Within HSE06, CsTaO3 in R-3 is found to have a volume of the unit cell (hexagonal axes) of 566.6 Å³, a number of formula units Z of 6 and a volume per atom of 18.89 Å³. Fe4Ga in R-3m was studied in r²SCAN, where its volume of the unit cell (hexagonal axes) equals 181.1 Å³, its number of atoms in the cell equals 15 and its volume per atom equals 12.07 Å³.